tetragonal YCo2B2 (No. 139) / DFT-r2SCAN / electron-phonon coupling strength: 0.23 / share of the total EPC constant due to the three lowest-frequency phonon branches: 28 % / T_c: 0.00 K / T_c (anisotropic): 0.00 K / renormalized Sommerfeld coefficient γ_0(1 + λ_ep): 4.2 mJ/(K² mol of formula units) / electronic density of states N(E_F) for both spin directions: 0.29 per eV per atom
Zr3O (R-3c) / DFT-r2SCAN / electron-phonon coupling strength: 0.22 / share of the total EPC constant due to the three lowest-frequency phonon branches: 24 % / T_c: 0.00 K / T_c (anisotropic): 0.00 K / renormalized Sommerfeld coefficient γ_0(1 + λ_ep): 3.7 mJ/(K² mol of formula units) / electronic density of states N(E_F) for both spin directions: 0.32 per eV per atom
hexagonal Zn15Ga (No. 187) / DFT-r2SCAN / electron-phonon coupling strength: 0.65 / share of the total EPC constant due to the three lowest-frequency phonon branches: 32 % / T_c: 1.8 K / T_c (anisotropic): 2.0 K / superconducting transition temperature from the McMillan formula: 2.0 K / Allen–Dynes T_c: 2.1 K
orthorhombic Y2HfN3 (No. 71) / PBEsol + spin-orbit coupling / electron-phonon coupling strength: 0.37 / share of the total EPC constant due to the three lowest-frequency phonon branches: 19 % / T_c: 0.33 K / T_c (anisotropic): 0.36 K / superconducting transition temperature from the McMillan formula: 0.41 K / Allen–Dynes T_c: 0.41 K
monoclinic Ni3Sn4 (No. 12) / PBEsol + spin-orbit coupling / electron-phonon coupling strength: 0.25 / share of the total EPC constant due to the three lowest-frequency phonon branches: 21 % / T_c: 0.00 K / T_c (anisotropic): 0.00 K / renormalized Sommerfeld coefficient γ_0(1 + λ_ep): 7.9 mJ/(K² mol of formula units) / electronic density of states N(E_F) for both spin directions: 0.38 per eV per atom
Zr4Zn2O (C2/m) / DFT-r2SCAN / electron-phonon coupling strength: 0.81 / share of the total EPC constant due to the three lowest-frequency phonon branches: 37 % / T_c: 6.3 K / T_c (anisotropic): 6.8 K / superconducting transition temperature from the McMillan formula: 6.6 K / Allen–Dynes T_c: 6.9 K
hexagonal ThHg2 (No. 194) / PBEsol + spin-orbit coupling / electron-phonon coupling strength: 0.27 / share of the total EPC constant due to the three lowest-frequency phonon branches: 25 % / T_c: 0.00 K / T_c (anisotropic): 0.00 K / renormalized Sommerfeld coefficient γ_0(1 + λ_ep): 3.7 mJ/(K² mol of formula units) / electronic density of states N(E_F) for both spin directions: 0.41 per eV per atom
tetragonal Nb5Sb4 (No. 87) / PBEsol + spin-orbit coupling / electron-phonon coupling strength: 0.30 / share of the total EPC constant due to the three lowest-frequency phonon branches: 16 % / T_c: 0.00 K / T_c (anisotropic): 0.00 K / renormalized Sommerfeld coefficient γ_0(1 + λ_ep): 14 mJ/(K² mol of formula units) / electronic density of states N(E_F) for both spin directions: 0.51 per eV per atom [expt.: superconducting temperature = 8.6 K]
hexagonal rhodium monoboride (RhB) (No. 194) / DFT-r2SCAN / electron-phonon coupling strength: 0.16 / share of the total EPC constant due to the three lowest-frequency phonon branches: 52 % / T_c: 0.00 K / T_c (anisotropic): 0.00 K / renormalized Sommerfeld coefficient γ_0(1 + λ_ep): 0.69 mJ/(K² mol of formula units) / electronic density of states N(E_F) for both spin directions: 0.13 per eV per atom
D019 Fe3Sn / DFT-PBEsol / minority-spin electron-phonon coupling constant λ: 0.38 / transport e-ph coupling strength of minority-spin electrons: 0.39